DFT results

When Sr3RhO5 (Pnnm) is calculated with DFT-r2SCAN, the D_calc is 5.68 g cm⁻³, the signed distance to the hull of all other phases (positive above) is 15 meV/atom, the E_coh per atom is 5.16 eV atom⁻¹ and the total DOS at the Fermi energy is 0.24 per eV per atom. When monoclinic HfAuNaO3 (C2/m) is calculated with DFT-r2SCAN, the D_calc is 8.37 g cm⁻³, the signed distance to the hull of all other phases (positive above) is 72 meV/atom and the E_coh per atom is 5.58 eV atom⁻¹.